Computed values

Ag4SF2 (I4/mmm) | SevenNet-l3i5+D3(BJ) (machine-learned potential) | average volume per atom: 20 A^3/atom
Sc3IrC4 (No. 12) | r²SCAN | modulus of rigidity (G): 132 GPa | E: 326 GPa
Be2C (No. 225) | r2SCAN shifted to the HSE06 gap | long-wavelength refractive index: 2.51 | electronic contribution to the dielectric constant: 6.29 | refractive index at 589 nm: 2.57 | threshold energy for direct absorption of 1 per micrometer: 5.14 eV | computed absorption edge offset above Eg: 3.23 eV | threshold energy for direct absorption of 10 per micrometer: 5.30 eV [lab value: refractive index 2.635]
NbFeSb (F-43m) | r2SCAN's bands fitted to HSE06's (with spin-orbit coupling) | band-gap energy of the bands employed, from HSE06 with spin-orbit coupling (SOC): 1.25 eV
In2AlNAs2 (I-4m2), (100) surface, 5.9 Å film | GGA-PBEsol | surface energy γ: 0.8 J/m²
CrV(BO3)2 (R-3) | r2SCAN+U | net magnetic moment μ: 0.5 Bohr magnetons per atom
(100)-oriented Ag2GeTe2S surface (No. 36), Te-terminated, with Ag beneath, from the bulk band edges | HSE | surface ionization energy: 5.2 eV
Ba2ZnGa5 (No. 63) | r²SCAN | average imaginary part of the interband relative permittivity (800–2500 nm): 27
stannite-type Ag2ZnSnS4 | HSE | computed minimum direct band gap: 1.36 eV | computed fundamental gap including spin–orbit effects: 1.34 eV
epsilon-Ti2N (No. 136) | r²SCAN | near-Fermi-level density of states (DOS, window half-width ≈ 0.2 eV): 0.458 states/eV per atom
Sr6(BP4O16)(PO4) (No. 120), calculated at 300 K | r²SCAN | lattice heat conductivity: 0.76 W/(m K) | isotopically pure κph: 0.76 W/(m K) | lattice thermal conductivity at a grain size of 100 nm: 0.74 W/(m K) | thermal diffusivity due to phonons: 0.39 mm²/s | isochoric volumetric heat capacity: 1.96 MJ/(m³ K)
Hg2WO4 (No. 15) | r²SCAN | NN W–O separation: 1.76 Å | NN Hg–O separation: 2.18 Å